First-principles data

1. rhombohedral LaCo2Si [R-3m]: DFT (r2SCAN) volume of the unit cell (hexagonal axes, 12 atoms) 206.7 Å³, volume per atom 17.22 Å³
2. oxammite (C2H10N2O5): rVV10 conventional cell volume (Z = 2) 307.3 Å³
3. trigonal RhCu2Al3 [P-3m1]: hybrid DFT (HSE06) cell volume 79.06 Å³, number of atoms in the cell 6
4. monoclinic FePdP6 [C2/m]: DFT (r2SCAN) unit cell volume (32 atoms) 494.4 Å³
5. V6W5Ru [Immm]: DFT (r2SCAN) volume of the conventional unit cell 341.5 Å³, number of atoms in the cell 24
6. trigonal CaMg5P4 [P-3m1]: PET-OMat-S (machine-learned potential) volume of the conventional unit cell 207.0 Å³, number of atoms in the cell 10
7. monoclinic In3Al2BN6 [Cm]: DFT (PBEsol) unit cell volume 287.3 Å³, number of formula units Z 2
8. tetragonal Pb2RuSnO6 [P4/mmm]: MACE-MPA-0 (machine-learned potential) conventional cell volume 134.5 Å³, number of formula units Z 1
9. trigonal NbPb7Se2 [P3m1]: DFT (r2SCAN) cell volume (10 atoms) 285.4 Å³
10. trigonal Cu2Al [P-3m1]: MS-PBEl cell volume V (Z = 2) 74.42 Å³
11. Ba2PtAl2 [R-3m]: DFT (PBEsol) unit cell volume (hexagonal axes) 482.6 Å³, number of atoms in the cell 15
12. rhombohedral Sc3BIn [R-3m]: DFT (PBEsol) volume of the conventional unit cell (hexagonal axes) 299.3 Å³, number of atoms in the cell 15, volume per atom 19.95 Å³